With r2SCAN+rVV10, we obtain for SrBaRb₂Cl₆ [P2₁/c, #14] a nearest neighbours (Sr–Cl) of 2.87 Å, a nearest neighbours (Ba–Cl) of 3.03 Å and a nearest neighbours (Rb–Cl) of 3.24 Å.
Calculations on holes in CdSO₄ [Cmcm, #63] with r2SCAN with spin–orbit coupling yield a highest power factor over relaxation time (with a coefficient of at least 100 microvolt per K, 300 K) of 11 ×10¹⁰ W/(m K² s).
With GGA-PBEsol, we obtain for Cd2ZnO3 [Cc] (at 5 GPa) (remark: without LO-TO splitting) a highest zone-center phonon of 537 cm⁻¹.
Calculations on orthorhombic SiS2 [Ibam] with BLYP (remark: it relaxed far from the starting structure) yield a formation energy of -0.70 eV per atom. Experimentally, it has a formation enthalpy of -250.6 kJ/mol (298 K).